First-principles data

calcium metavanadate [C2/m, monoclinic]
functional: revTPSS
remark: it relaxed far from the starting structure
cell volume (Z = 2): 279.0 Å³
volume per atom: 15.50 Å³

MnFeTe2 [P-3m1, trigonal]
functional: MACE-MPA-0 (machine-learned potential)
unit cell volume: 83.11 Å³
number of formula units Z: 1

ScInN2 [P4/mmm, tetragonal]
functional: PET-OMAD-S (machine-learned potential)
cell volume: 47.66 Å³
number of atoms in the cell: 4

Sr2HfPbO6 [I4/m]
functional: DFT-PBEsol
volume of the unit cell: 280.4 Å³
number of formula units Z: 2
volume per atom: 14.02 Å³